First-principles data

With PBEsol, we obtain for hexagonal YNb$_2$B$_6$ in P6/mmm a conventional cell volume (Z = 1) of 88.26 Å³. With PBEsol, we obtain for tetragonal Ga$_2$BiSe$_4$ in P4/nnc a cell volume (Z = 4) of 744.2 Å³. With r²SCAN+U, we obtain for cubic Cu$_2$CdO$_4$ in Fd-3m a volume of the unit cell of 630.6 Å³ and a number of formula units Z of 8. Calculations on tetragonal TaCoRu$_2$ in P4/mmm with r2SCAN yield a cell volume V (Z = 1) of 56.92 Å³. With GFN1-xTB (tight binding), we obtain for tetragonal Ga$_7$As$_6$N in I-4m2 a unit cell volume (Z = 2) of 618.3 Å³ and a volume per atom of 22.08 Å³. Calculations on rhombohedral Cd$_2$InGa$_3$O$_8$ in R-3m with PET-OMAD-S (machine-learned potential) yield a unit-cell volume (hexagonal axes) of 505.5 Å³ and a number of formula units Z of 3. Calculations on hexagonal LiAuGe in P6$_3$/mmc with r2SCAN yield a unit cell volume (Z = 2) of 99.66 Å³. With PBE, we obtain for monoclinic CoPtGeSi in Pm a cell volume (8 atoms) of 114.8 Å³. Calculations on cubic lutetium oxyfluoride in F-43m with r²SCAN+rVV10 yield a unit-cell volume (12 atoms) of 146.0 Å³ and a volume per atom of 12.17 Å³. Calculations on tetragonal YMgSn in I4/mmm with r2SCAN yield a volume of the conventional unit cell (Z = 4) of 307.0 Å³. With HSE06, we obtain for monoclinic SrCaYO$_3$ in C2/m a volume of the unit cell of 353.3 Å³ and a number of formula units Z of 4. With vdW-DF-C09, we obtain for monoclinic Ta$_2$W$_2$Mo in C2/m a unit cell volume of 163.8 Å³ and a number of formula units Z of 2.